When the 193Ir Mössbauer spectrum of BaIr (P63/mmc) is calculated with r2SCAN+rVV10, the mean isomer shift against Ir metal is 2.31 mm/s.
We ran r²SCAN on the 193Ir Mössbauer resonance in Ga2InIr3 (P4/mmm) and found that its mean isomer shift against Ir metal is -1.23 mm/s.
When the 193Ir Mössbauer resonance in Ir5MgSc6 (Immm) is calculated with r²SCAN, the mean isomer shift against Ir metal is 1.34 mm/s.
When the 193Ir Mössbauer spectrum of NiIr3Ga4 (I4/mmm) is calculated with r²SCAN, the mean isomer shift against Ir metal is -0.61 mm/s.